Simulation summary

Formula & Symmetry & Method & Result \\
\hline
MgPo$_2$ & P4$_2$/mnm & rev-vdW-DF2 & cell volume V 207.2 Å³; number of atoms in the cell 6; volume per atom 34.53 Å³ \\
NaCl-type PuTe & - & MACE-MPA-0 (machine-learned potential) & cell volume V (8 atoms) 249.6 Å³ \\
Ca$_6$MoO$_8$ & Fm$\bar{3}$m & r2SCAN+U+rVV10 & cell volume V 842.4 Å³; number of formula units Z 4 \\
Cs$_2$AgCl$_7$ & I4/mmm & r2SCAN+D4 & cell volume V (Z = 2) 611.4 Å³ \\